First-principles data

hybrid DFT (HSE06) predicts that Ir₆Ba₄O₁₉ (#197) has an electron effective mass for density of states calculations of 8.6 m₀, an electron effective density of states (Nc) at 300 K of 6.3e+20 per cm³, a hole effective mass of 7.9 m₀, a hole density-of-states effective mass of 7.5 m₀ and an effective density of states at the valence band edge at 300 K of 5.2e+20 per cm³.